Mn2VO5 (manganese vanadium oxide) (No. 12), temperature: 300 by HSE06 → four-phonon scattering rate normalized to the total rate for heat-carrying phonons at 300 K (BTE at the HSE06 level) 19.7 %, phonon mean free path at 50% cumulative lattice thermal conductivity at 300 K (BTE, HSE06) 11.4 nm
FOV (No. 62), temperature: 300 by HSE06 → four-phonon scattering rate normalized to the total rate for heat-carrying phonons at 300 K (BTE at the HSE06 level) 4.1 %, phonon mean free path at 50% cumulative lattice thermal conductivity at 300 K (BTE, HSE06) 35.2 nm